DFT results

With DFT (LDA), we obtain for ordered K0.75Na1.25S (P-43m) (remark: doubtful: the cell and its end members may not have kept one structure) an energy of mixing from Na2S and K2S in the Fm-3m structure of 47.64 meV/atom.